Computed values

La₄N₂S₃ (No. 58) (temperature: 600 K) was studied in r²SCAN, where its Λ_median of heat-carrying phonons equals 10 nm, its median group velocity v_g of the heat carriers equals 2.4 km/s and its κ-weighted median phonon relaxation time equals 4.7 ps. Within r²SCAN+rVV10, hexagonal Sb₂Te is found to have a pressure coefficient of the highest-frequency mode of -0.2 cm-1/GPa, a Grueneisen coefficient of the highest-lying vibrational mode of -0.04, a min. Grüneisen γ (modes ≥ 50 cm-1) of -0.2 and an elastic bulk modulus of 31 GPa. Ba₂MgAg (No. 38) was studied in r²SCAN, where its worst-axis resistivity scaling figure of merit ρ_0 × λ equals 36.4 ×10⁻¹⁶ Ω m² and its degree of spin polarization of the current equals -11 %. Within r²SCAN, Ca₇Mg₃ (No. 12) is found to have a mean net atomic charge of Ca from Bader analysis of 1.08 e and a mean net atomic charge of Mg from Bader analysis of -2.29 e. Li₃PdGa₃O₈ (No. 166) was studied in r²SCAN+SOC, where its Δ_SO equals 0.072 eV, its spin-orbit-induced spin splitting in the valence band equals 0.00 meV, its spin-splitting parameter α of the valence band equals 0.00 eV Å, its conduction band spin-splitting energy equals 0.00 meV and its spin-splitting parameter α of the conduction band equals 0.00 eV Å. Within r²SCAN+rVV10, non-crystalline Zn₀.₇₆In₀.₂₄Ox (remark: a learned potential made the glass) is found to have a harmonic c_V at 100 K of 0.213 J/g·K, a harmonic c_V at 150 K of 0.302 J/g·K, a harmonic c_V at 200 K of 0.368 J/g·K, a harmonic c_V at 250 K of 0.416 J/g·K, a harmonic c_V at 300 K of 0.449 J/g·K and a harmonic c_V at 400 K of 0.489 J/g·K. Rb3Ce3ZrSe8 (R-3m) was studied in r²SCAN+rVV10, where its mean Bader basin volume V_Bader of Rb equals 29.0 Å³, its mean Bader basin volume V_Bader of Ce equals 21.5 Å³, its mean Bader basin volume V_Bader of Zr equals 13.9 Å³ and its mean Bader basin volume V_Bader of Se equals 39.4 Å³. Sr4Br3Cl5 (Pm) was studied in r²SCAN, where its average electron effective mass equals 0.40 mₑ. A (120)-oriented surface of modified spinel magnesium orthosilicate (terminated by 2 O (out of Mg₄O₈) over Si, Mg₄O₆ (out of Mg₄O₈) and Si, from the bulk band edges) was studied in r²SCAN, where its VBM depth below vacuum equals 7.13 eV. Within r²SCAN+D3(BJ), PdGe₂TeS₄Se (No. 1) is found to have a crystal density of 5.062 g/cm³, an average distance from each atom to its closest neighbor of 2.413 Å, a cell length a of 6.085 Å, a unit-cell parameter b of 6.087 Å, a c-axis length of 6.907 Å and a mean bond length between the Ge site and its 6 nearest neighbours of 2.486 Å. Within r²SCAN+rVV10, Rb₃Sm₂AcTe₆ (No. 12) (remark: 4f levels left out) is found to have a distance to the convex hull of 7 meV/atom, a crystal density of 5.41 g/cm³ and a formation energy per atom including spin-orbit coupling of -1.676 eV per atom. Within r²SCAN, Sc₆RhZn₅ (No. 65) is found to have a volume-normalised absorption cross-section of a small spherical particle in water over 400–700 nm of 19 μm²/μm³ and a volume-normalised absorption cross-section of a small spherical particle in water over 700–1350 nm of 7.8 μm²/μm³.